{"formula": "YZr4Ir5", "sg": "P4/mmm", "xc": "r²SCAN", "σ_abs/V for a small spherical nanoparticle in water at λ = 400–700 nm [μm²/μm³]": 16, "σ_abs/V for a small spherical nanoparticle in water at λ = 700–1350 nm [μm²/μm³]": 6.0}
{"formula": "SnTe5(10-10) surface", "sg": "P-3m1", "xc": "r2SCAN+rVV10", "γ_surf [J/m2]": 0.34}
{"formula": "Ar(100)/CsPbCl3(100) stack", "xc": "r2SCAN+rVV10 with HSE06 band edges", "ΔE_v (Ar relative to CsPbCl3) [eV]": -5.96}
{"formula": "Cs4CaHg3F12", "sg": "Im-3m", "xc": "r²SCAN", "formation energy [eV atom⁻¹]": -2.59}
{"formula": "cubic HfO2(110)/AlSb(110) junction", "xc": "r2SCAN+rVV10", "interfacial work of separation [J/m2]": 1.32, "shortest nearest-neighbor distance across the interface [angstrom]": 1.76, "interfacial dipole energy [eV]": -2.56}
{"formula": "Na3PuV2Se6", "sg": "C2/m", "xc": "HSE", "computed minimum direct band gap [eV]": 1.10}
{"formula": "RbLaO2", "sg": "R-3m", "xc": "GGA-PBEsol", "CBM effective mass [m0]": 0.68}
{"formula": "Cu2HgSnTe3Se", "sg": "Cm", "xc": "r2SCAN+SOC", "remark": "The undoped crystal's own electrons and holes change the coefficient by 10 μV/K or more up to 10²⁰ per cm³ at 300 K, up to 10²⁰ at 600 K and up to 10²⁰ at 900 K, and the second set's often at heavier doping and lower temperature too. Those values, of which some even have their sign reversed, hang on the overlap, and on giving electrons and holes the same relaxation time. r2SCAN can close a real gap. HSE06 gives these bands a gap of 0.15 eV", "Seebeck coefficient α at room temperature without doping [μV K⁻¹]": 7, "Seebeck coefficient α at 600 K without doping [μV K⁻¹]": -9, "Seebeck coefficient α at 900 K without doping [μV K⁻¹]": -20}
{"formula": "BaAl3Ge", "sg": "I4mm", "xc": "r²SCAN", "remark": "metallic, and in good metals electrons carry most of the heat", "Pugh ratio (K/G)": 1.80, "v_l [km s⁻¹]": 4.76, "transverse sound velocity [km s⁻¹]": 2.69, "mean sound speed [km s⁻¹]": 2.99, "T_D [K]": 313, "minimum lattice contribution to the thermal conductivity [W/m-K]": 0.70}
{"formula": "HfMn4Zn", "sg": "F-43m", "xc": "r²SCAN", "log-log slope of magnetic moment versus volume": 1.80, "K [GPa]": 60.2}
{"formula": "V2B3", "sg": "Cmcm", "case": "dilute Al solute", "xc": "r²SCAN", "remark": "it replaces V; with a chemical potential of -1.53 eV for the replaced atom", "solution energy relative to the elemental solute [eV]": 0.52}
{"formula": "La2CuAg", "sg": "R3m", "xc": "GGA-PBEsol", "lowest zone-centre optic mode frequency (negative when imaginary) [cm-1]": 54.75}
{"formula": "LiV2B6", "sg": "P6/mmm", "xc": "r²SCAN", "real part of the dielectric function at 633 nm": -7.9, "Im(ε) at 633 nm": 26}
{"formula": "Mg2SnSiN4", "sg": "Aem2", "xc": "PET-OMat-S (machine-learned potential)", "transverse elastic wave velocity in the polycrystal [km s⁻¹]": 4.232, "Debye temperature (elastic) [K]": 602.9}
{"formula": "arsenopyrite-type RhSb2", "case": "calculated at 300 K", "xc": "r²SCAN", "upper cut-off frequency enclosing 50% of the integrated spectral thermal conductivity κ(ω) [cm-1]": 60, "upper cut-off frequency enclosing 90% of the integrated spectral thermal conductivity κ(ω) [cm-1]": 143}
{"formula": "FeOF", "sg": "Pmc21", "xc": "HSE", "largest unsigned sphere-projected magnetic moment among iron sites [μ_B]": 3.92, "largest unsigned sphere-projected magnetic moment among oxygen sites [μ_B]": 0.12, "experimental value": "FeOF (P42/mnm): ordered moment 4.8 μB (for Fe, 4.2 K)"}
{"formula": "C6H5NO7PbS", "sg": "P-1", "case": "holes", "xc": "r2SCAN+SOC", "Seebeck coefficient α for a doping density of 1e+18/cm³ at 600 K [μV K⁻¹]": 697, "Seebeck coefficient α for a doping density of 1e+19/cm³ at 600 K [μV K⁻¹]": 499, "Seebeck coefficient α for a doping density of 1e+20/cm³ at 600 K [μV K⁻¹]": 301, "Seebeck coefficient α for a doping density of 1e+21/cm³ at 600 K [μV K⁻¹]": 99}
{"formula": "LaBi3Te6", "sg": "P2_1/m", "case": "tellurium monovacancy (V_{Te}), Wyckoff 2e, x = 0.12, y = 0.25, z = 0.48", "xc": "r2SCAN+rVV10 with HSE06 band edges", "remark": "further charges may be stable", "zero-phonon line energy E_ZPL for capture of a hole by the defect with charge +1 [eV]": 0.62, "lattice relaxation energy for hole capture by the +1 charge state [eV]": 0.34, "mean energy of the phonons coupled to hole capture by a centre of charge +1 [meV]": 10, "lower-bound estimate of the Huang–Rhys parameter S for hole trapping in charge state +1": 33.8, "classical hole capture barrier (q = +1) [eV]": 0.06}
{"formula": "Ga2Se3", "sg": "I4_1md", "case": "(001)-plane biaxial strain: -1.2%", "xc": "r²SCAN", "cell length a [angstrom]": 7.036, "cell length c [angstrom]": 11.16, "ρ_calc [g cm⁻³]": 4.522, "mean nearest-neighbor separation [angstrom]": 2.377, "d_min(Se–first shell) [angstrom]": 2.350, "maximum distance from Se to its first-shell neighbors [angstrom]": 2.463}
{"formula": "Ge–S glass (17 at.% Ge and 83 at.% S)", "xc": "r2SCAN+rVV10", "remark": "a learned potential made the glass; this method failed its lab check; its conductivities tend to be low", "k_AF (T = 100 K) [W/m-K]": 0.137, "k_AF (T = 150 K) [W/m-K]": 0.149, "k_AF (T = 200 K) [W/m-K]": 0.156, "k_AF (T = 250 K) [W/m-K]": 0.159, "k_AF (T = 400 K) [W/m-K]": 0.164, "k_AF (T = 500 K) [W/m-K]": 0.165}
{"formula": "BaRhSn5", "sg": "P4/mmm", "xc": "r²SCAN", "bulk modulus K [GPa]": 60}
{"formula": "HfBi2", "sg": "Pnnm", "xc": "r2SCAN+rVV10", "hafnium 5d occupation number per atom": 3.1, "centre of gravity of the occupied Hf 5d states with respect to the Fermi energy [eV]": -2.37, "bismuth 6s occupation number per atom": 1.7, "centre of gravity of the occupied Bi 6s states with respect to the Fermi energy [eV]": -11.31, "bismuth 6p occupation number per atom": 3.3, "centre of gravity of the occupied Bi 6p states with respect to the Fermi energy [eV]": -3.18}
{"formula": "AgCuZrTe3", "sg": "C2/m", "xc": "r2SCAN+SOC", "remark": "The undoped crystal's own electrons and holes change the coefficient by 10 μV/K or more up to 10¹⁸ per cm³ at 300 K, up to 10¹⁹ at 600 K and up to 10²⁰ at 900 K, and the second set's often at heavier doping and lower temperature too. Those values hang on the gap, and on giving electrons and holes the same relaxation time. r2SCAN usually makes a gap too narrow. HSE06 gives these bands a gap of 0.54 eV", "σ/τ (undoped, 300 K) [×10¹⁸ per Ω m s]": 0.015, "σ/τ (undoped, 600 K) [×10¹⁸ per Ω m s]": 0.50, "σ/τ (undoped, 900 K) [×10¹⁸ per Ω m s]": 1.9}
{"formula": "VTaCSe2", "sg": "P3m1", "case": "(11-20)-plane biaxial strain: +1.5%", "xc": "HSE06+D3(BJ)", "mean density of states in a window of roughly ±0.2 eV centred on E_F [states/eV per atom]": 0.164, "strain energy per atom [meV per atom]": 4.419, "mean in-plane stress σ_∥ (positive = tensile) [GPa]": 3.025}